According to DFT (PBE), Mn3NiN (space group Pm-3m) has a unit cell volume (5 atoms) of 50.44 Å³ and a volume per atom of 10.09 Å³.
According to DFT (PBEsol), HfTi₃CN₃ (space group P4/mmm, no. 123) has a cell volume V (Z = 1) of 80.60 Å³.
At the DFT (PBE) level, AlIr₂Li (space group Fm3̄m, no. 225) shows a cell volume V (16 atoms) of 207.8 Å³.
According to PET-OMat-S (machine-learned potential), AgHgSI (space group Pmma) has a volume of the conventional unit cell (Z = 4) of 494.9 Å³.
At the DFT (PBEsol) level, Mg₉Co₂K (space group P6/mmm, no. 191) (remark: doubtful) shows a cell volume V of 280.8 Å³ and a number of atoms in the cell of 12.
According to DFT (PBE), AlGaInSb₃ (space group P3m1, no. 156) has a cell volume of 195.3 Å³ and a number of atoms in the cell of 6.
According to PET-MAD-S 1.6 (machine-learned potential), In5GaAs3Sb3 (space group Pm) has a cell volume V of 366.9 Å³ and a number of formula units Z of 1.
According to r2SCAN meta-GGA, tau-Ni₂₁Hf₂B₆ has a cell volume V of 1151 Å³ and a number of formula units Z of 4.
At the r2SCAN meta-GGA level, Nb2WO3 (space group P4/mmm) shows a unit cell volume (Z = 1) of 73.14 Å³.
According to BEEF-vdW, LiRu₃Y₂ (space group R3̄m, no. 166) has a unit-cell volume (hexagonal axes) of 323.0 Å³ and a number of atoms in the cell of 18.
At the HSE06 hybrid DFT level, VCu₃O₃Te (space group R3m, no. 160) shows a unit-cell volume (hexagonal axes) of 431.1 Å³, a number of atoms in the cell of 24 and a volume per atom of 17.96 Å³.
At the r2SCAN meta-GGA level, Al₄Ga₂P₂SbAs₃ (space group P1, no. 1) shows a cell volume V of 275.4 Å³, a number of formula units Z of 1 and a volume per atom of 22.95 Å³.
At the PET-OMat-S (machine-learned potential) level, Zn₆AgAu (space group R3̄m, no. 166) shows a unit cell volume (hexagonal axes) of 374.6 Å³, a number of atoms in the cell of 24 and a volume per atom of 15.61 Å³.
At the DFT (PBE) level, AlLi₇Si₂ (space group P2₁/m, no. 11) shows a unit cell volume (20 atoms) of 297.4 Å³.
At the PET-OMat-S (machine-learned potential) level, Co₃Ge₂Se₂ (space group R3̄m, no. 166) shows a volume of the conventional unit cell (hexagonal axes, 21 atoms) of 316.8 Å³.
At the MACE-MPA-0 (machine-learned potential) level, Ti₃AgNiRh (space group Amm2, no. 38) shows a cell volume of 183.3 Å³ and a number of atoms in the cell of 12.
According to HSE06 hybrid DFT, Lu₄Yb₃O₉ (space group C2/m, no. 12) has a conventional cell volume (Z = 2) of 441.3 Å³ and a volume per atom of 13.79 Å³.
At the SevenNet-l3i5 (machine-learned potential) level, PbLiNO (space group R3m, no. 160) shows a unit-cell volume (hexagonal axes) of 183.5 Å³ and a number of atoms in the cell of 12.
According to DFT (PBEsol), Mg₄Be₂Te₃Se₂S (space group Cm, no. 8) has a unit-cell volume (24 atoms) of 608.1 Å³.
At the r2SCAN meta-GGA level, MoLi₂Te₃ (space group P1, no. 1) shows a cell volume of 1173 Å³ and a number of formula units Z of 7.
According to PET-OMAD-S (machine-learned potential), VNbC (space group P3m1) has a unit cell volume (3 atoms) of 36.66 Å³.
At the optB88-vdW level, CuY (space group Cmcm, no. 63) shows a unit cell volume (Z = 4) of 173.1 Å³ and a volume per atom of 21.64 Å³.
At the PET-OMAD-S (machine-learned potential) level, BiSnCuTe₃ (space group P2₁/m, no. 11) shows a unit-cell volume of 352.1 Å³, a number of formula units Z of 2 and a volume per atom of 29.34 Å³.
According to r2SCAN meta-GGA, NbAlO₄ (space group I4̄m2, no. 119) has a unit cell volume of 137.0 Å³ and a number of formula units Z of 2.
At the DFT (PBEsol) level, VNb₂C₃ (space group P4/nmm, no. 129) shows a volume of the unit cell of 124.3 Å³ and a number of formula units Z of 2.
According to PET-OMat-S (machine-learned potential), Sc₂AgAsSe₂ (space group I4̄m2, no. 119) has a unit cell volume of 339.5 Å³, a number of formula units Z of 2 and a volume per atom of 28.29 Å³.
At the PET-OMAD-S+D3(BJ) (machine-learned potential) level, InCuBr₄ (space group I4̄, no. 82) shows a volume of the unit cell (12 atoms) of 328.2 Å³.
At the r2SCAN meta-GGA level, AlGaSb₂ (space group P4̄m2, no. 115) shows a cell volume of 116.9 Å³ and a number of formula units Z of 1.
At the r²SCAN+rVV10 level, AlZn₃Sr (space group I4mm, no. 107) shows a volume of the conventional unit cell of 202.2 Å³ and a number of formula units Z of 2.
At the DFT (PBEsol) level, FeGe₂ (space group I4/mcm, no. 140) shows a volume of the conventional unit cell of 164.6 Å³ and a number of atoms in the cell of 12.
At the r2SCAN meta-GGA level, Sr3WO6 (space group P21/c) shows a volume of the unit cell of 572.0 Å³ and a number of formula units Z of 4.
At the DFT (PBE) level, cristobalite-type AlPO₄ (space group I4̄, no. 82) shows a unit cell volume of 192.6 Å³ and a number of formula units Z of 2.